DFT results

crystal & functional & remark & result \\
\hline
P21/m Ta2Se3(10-1) on Pmc21 AlGaN2(010) [wurtzite (10-10)] & r2SCAN+rVV10 & this method failed a lab check: work of separation & work per unit area to separate the interface into two free surfaces 0.531 J/m2 \\
hexagonal K3Bi(0001)/rhombohedral La4Ti3O12(01-12) junction & r2SCAN+rVV10 & - & work per unit area to separate the interface into two free surfaces 0.81 J/m2; minimum distance across the interface d_min 2.54 Å; dipole-induced potential shift at the interface 0.03 eV \\
hexagonal Hf5Ge3(0001)/α-CaF2(111) junction & r2SCAN+rVV10 & this method failed a lab check: work of separation & work per unit area to separate the interface into two free surfaces 0.926 J/m2 \\
orthorhombic Fe3Al2Si4(010)/tetragonal Ti5Se4(100) junction & r2SCAN+rVV10 & - & work per unit area to separate the interface into two free surfaces 2.16 J/m2; minimum distance across the interface d_min 2.28 Å; contact potential 0.694 eV \\